Calculated properties

- CuInTe2 [I-42d]: DFT-LDA volume of the conventional unit cell (16 atoms) 467.2 Å³